Simulation summary

At the r2SCAN meta-GGA level, hexagonal TaVB₄ in No. 191 (2/2 SL) shows a phonon-limited resistivity at 300 K of 11.0 μΩ cm.

According to r²SCAN+rVV10, CuRhTe4 in P2/m (remark: metallic, and in good metals electrons carry most of the heat) has a bulk over shear modulus of 1.46, a longitudinal sound speed of 3.26 km/s, a transverse sound speed of 1.95 km/s, a mean sound speed of 2.16 km/s, a Debye temperature of 220 K and a minimum lattice thermal conductivity of 0.47 W/(m K).

According to r2SCAN meta-GGA, orthorhombic Co₂Au₅Si in No. 55 has a density of 14.77 g/cm³, a mean distance to the nearest neighbour of 2.530 Å, a lattice constant a of 5.034 Å, a lattice constant b of 12.69 Å, a lattice constant c of 3.980 Å and a mean distance from the Co site to its 12 nearest neighbours of 2.768 Å.

According to r²SCAN+rVV10, AgICl2 in C2/m has a field gradient Vzz (Cl) of 17.5 ×10²¹ V/m², a field gradient's asymmetry (Cl) of 0.08, a quadrupole coupling size (Cl) of 34.6 MHz and a highest NQR line (Cl) of 17.3 MHz.